{"compound": "ordered Ge₀.₁₂₅Si₀.₈₇₅", "space_group": "P4̄3m", "method": "r2SCAN, for one domain at 0 K", "unsigned longitudinal piezoelectric modulus d in the c direction [pC/N]": 0.0}